Calculated properties

PET-OMAD-S (machine-learned potential) gives HgPbTe2 (space group Amm2, orthorhombic) (remark: doubtful: it includes the strain energy of another functional's geometry) an energy of formation of -0.11 eV per atom. r2SCAN+rVV10 gives GdKS2 (space group R-3m, rhombohedral) a nearest neighbours (Gd–S) of 2.79 Å and a nearest neighbours (K–S) of 3.18 Å.